At the HSE level, tetragonal Rb2TlCaBr5 [P4/mmm] shows a calculated lowest direct bandgap of 4.20 eV, a calculated band gap with SOC of 3.87 eV and a calculated smallest same-k valence-to-conduction gap with SOC of 3.87 eV. At the r²SCAN level, monoclinic Ag5ZnAl6 [C2/m] shows an electric field gradient Vzz at Zn of -4.34 ×10²¹ V/m², an electric field gradient asymmetry η at the zinc nucleus of 0.19, a Zn quadrupolar coupling magnitude of 12.8 MHz and a position of the highest-frequency peak in the zinc NQR spectrum of 3.81 MHz. According to r²SCAN, tetragonal Sr2Pt4GaSi3 [P-4m2] has a NN Pt–Si separation of 2.44 Å, a NN Pt–Ga separation of 2.53 Å and a NN Sr–Pt separation of 3.28 Å. According to r2SCAN+rVV10, tetragonal BiIn2Te4 [I4/m] has an unsigned on-site spin magnetic moment (Bi, w/ SOC) of 0.39 μB. At the r²SCAN level, monoclinic La2YScP4 [P2/m] shows an ε1 at 633 nm of 8.2 and an imaginary permittivity ε″ at 633 nm of 9.3. At the r²SCAN level, orthorhombic ZrCrSi [Pnma] shows an avg. on-site spring constant k of Zr of 179 N/m, an avg. on-site spring constant k of Cr of 140 N/m and an avg. on-site spring constant k of Si of 176 N/m. According to r²SCAN, rhombohedral Sc6WO12 [R-3] has a hole effective mass in the Fröhlich model of 2.0 m_e and a Frohlich mass (electron) of 7.5 m_e. According to r²SCAN, hexagonal LuIrSn [P-62m] (remark: metallic, and in good metals electrons carry most of the heat) has a Pugh's ratio B/G of 2.68, a longitudinal elastic wave velocity (vl) of 3.91 km/s, a shear wave velocity of 1.95 km/s, an average elastic wave velocity vm of 2.19 km/s, a Debye temp. of 239 K and a glass limit of κ_lat of 0.59 W m-1 K-1. According to HSE, monoclinic Y6C3SeS2 [C2/m] has a calculated band gap of 0.41 eV. According to r²SCAN, orthorhombic Mg14AlBi [Amm2] (remark: metallic, and in good metals electrons carry most of the heat) has a Pugh's ratio B/G of 2.24, a longitudinal elastic wave velocity (vl) of 5.02 km/s, a shear wave velocity of 2.66 km/s, an average elastic wave velocity vm of 2.97 km/s, a Debye temp. of 312 K and a glass limit of κ_lat of 0.72 W m-1 K-1. At the r²SCAN level, monoclinic PbNbF7 [P21/m] shows a NN Nb–F separation of 1.90 Å and a NN Pb–F separation of 2.49 Å. According to r2SCAN+rVV10, monoclinic Ti2NbTe6 [C2/m] has a shear elastic modulus of 16.8 GPa, a Young modulus of 42.5 GPa, a Poisson ratio (ν) of 0.27, a density of 6.28 g/cc, a bulk modulus of 28.0 GPa and a universal elastic anisotropy index of 2.7. According to r2SCAN + SOC, conduction-band electrons in monoclinic HgMoO4 [C2/c] has a S (300 K, doping 1e+18 cm⁻³) of -596 μV/K, a S (300 K, doping 1e+19 cm⁻³) of -399 μV/K, a S (300 K, doping 1e+20 cm⁻³) of -215 μV/K and a S (300 K, doping 1e+21 cm⁻³) of -100 μV/K. According to r2SCAN+rVV10, a-Sn0.37Ga0.35In0.28O1.685 (remark: a learned potential made the glass; this method failed its lab check; its conductivities tend to be low) has a kAF (T = 600 K) of 0.914 W m-1 K-1. At the r²SCAN level, ZrAlSb2 [Amm2] shows a Zr 4d partial density of states at the Fermi level per eV per Zr atom of 0.36, an Al 3p partial density of states at the Fermi level per eV per Al atom of 0.14, a Sb 5s partial density of states at the Fermi level per eV per Sb atom of 0.013 and a Sb 5p partial density of states at the Fermi level per eV per Sb atom of 0.24. At the r2SCAN+rVV10 level, potassium magnesium fluoride (100) on yttrium oxyfluoride (01-12), lattice match 2 shows an ideal work of separation of 0.688 J m⁻², a minimum atom–atom distance between film and substrate of 2.05 Å and an interface dipole of 0.0199 eV. According to r²SCAN, Ti2HgN [P63/mmc] has a net magnetic moment μ of 0.00 Bohr magnetons per atom. At the r2SCAN+rVV10 level, tetragonal CeScSb [I4/mmm] shows a density of 6.09 g/cc. According to LDA, ZrMo2Se2Te4 [P3m1] (remark: doubtful: it includes the strain energy of another functional's geometry) has a formation energy of -0.54 eV/atom. According to r²SCAN, La2ZnTiO6 [R-3] has an effective mass of electrons in the (001) plane of 6.3 m_e and a me*[001] of 5.3 m_e. At the GGA-PBEsol level, monoclinic ordered RbKAgAs0.25P0.75 [Cm] shows an average volume per atom of 29.2 Å^3/atom. According to r2SCAN+rVV10, PbCuCmSe3 [Cmcm] has an electron DOS mass mde of 2.5 m_e, an electron effective density of states (Nc) at room temperature of 1e+20 per cm³, an energy distance to the next-lowest conduction band with the same spin orientation of 0.05 eV, a hole effective mass mh* of 1.6 m_e, a DOS effective mass m*_DOS (holes) of 4.4 m_e and an effective density of states in the valence band at room temperature of 2.3e+20 per cm³. At the r2SCAN+rVV10 level, Cs2NbCl6 [I4/mmm] shows an effective mass of electrons in the (001) plane of 9.1 m_e and a me*[001] of 5.5 m_e. According to r²SCAN, monoclinic YWO4Br [C2/m] has an energy offset between the first and second valence bands of 0.54 eV.